Calculated properties

BEEF-vdW predicts that LaYRu2Co2B4 (C222, orthorhombic) (-0.75% uniaxial strain along [100]) has a volume of 14 Å³/atom.
DFT (r2SCAN) gives Am2PN4 (Pnma, orthorhombic) a magnetisation of 1.45 T and a spin polarisation at Fermi level of 100 %.
DFT (r2SCAN) predicts that LaIrZn2 (Cmcm, orthorhombic) has a states at Fermi level with spin-orbit coupling of 0.54 per eV per atom and a cohesive energy with spin-orbit coupling of 3.84 eV/atom.
DFT-PBEsol gives Ti2WPt3 (P3m1) (at 6 GPa) a spin polarisation near the Fermi level of -0.35 % and a largest spin moment on one atom of 0.190 μB.
r2SCAN+rVV10 gives α-GeSe (Pnma) a density of 5.32 g/cm³, an energy above competing phases of 29 meV/atom and a cohesive energy of 3.59 eV/atom. Experimentally, GeSe (Pnma) has a density of 5.6 g/cm³ (orthorhombic, 298 K) and a cohesive energy of 642 kJ/mol (heats of formation).
DFT (r2SCAN) gives YPd2Ge2 (P4/nmm) a Poisson ratio of 0.41, a density of 8.11 g/cm³ and a hydrostatic bulk modulus of 126 GPa.
DFT (r2SCAN) predicts that BaAu2O4 (I41/a, tetragonal) has a calculated least direct gap of 1.89 eV.
DFT (r2SCAN) predicts that BaTiO3 (P21/m, monoclinic) (remark: doubtful) has a mean electron mass of 2.51 m_e. Measurements on BaTiO3 (P4mm) find an electron mass of 6.5 m_e (n-type).
DD-RSH-CAM predicts that N vacancy in h-BN (P63/mmc) has a zero phonon line (hole capture at charge 0) of 4.07 eV, a relaxation energy (hole capture at charge 0) of 1.03 eV, a mean phonon energy (hole capture at charge 0) of 98 meV, a lower bound on the Huang Rhys factor (hole capture at charge 0) of 10.5, a classical barrier to nonradiative capture (hole capture at charge 0) of 2.25 eV and an emission peak if radiative (hole capture at charge 0) of 3.04 eV.
BEEF-vdW predicts that the (100) surface of Pt5Ag (Cmmm) (7.9 Å film) has a density of states within about 0.2 eV of the Fermi level of 1.363 states/eV per atom.
r2SCAN+rVV10 with HSE06 band edges gives Zn vacancy in Hg2ZnTe3 (Cc) (in the growth that favours it most) a formation energy with Fermi level at valence band top (charge +2) of 1.44 eV, a formation energy with Fermi level at valence band top (charge 0) of 1.32 eV, a formation energy with Fermi level at valence band top (charge -1) of 1.33 eV and a formation energy with Fermi level at valence band top (charge -2) of 1.39 eV.
DFT (r2SCAN) predicts that Ti3Rh (Pm-3n) has a wavelength (dip in reflectance) of 410 nm and a reflectance (dip in reflectance) of 42 %.
r2SCAN+U gives Y3Ti3O8Se2 (P21/m) a mean Bader charge (Y) of 2.17 e, a mean Bader charge (Ti) of 2.23 e, a mean Bader charge (O) of -1.32 e and a mean Bader charge (Se) of -1.34 e.
DFT (r2SCAN) gives BaMg2Sn2O7 (I4/mmm, tetragonal) a mean electron mass of 0.33 m_e.
hybrid DFT (HSE06) gives V_O in glassy Al0.4O0.6 (mean over sites) (remark: this method missed its lab check; a learned potential made the glass) a vertical level above valence band (charge -1 to 0) of 3.91 eV, a vertical level below conduction band (charge -1 to 0) of 1.57 eV, a vertical level above valence band (charge -2 to -1) of 3.27 eV and a vertical level below conduction band (charge -2 to -1) of 2.21 eV.
r2SCAN+rVV10 predicts that Pnma YF3(010) on F-43m InAs(110) has a work of separation of 0.371 J/m², a shortest distance across of 2.52 Å and an interface dipole of -0.0738 eV.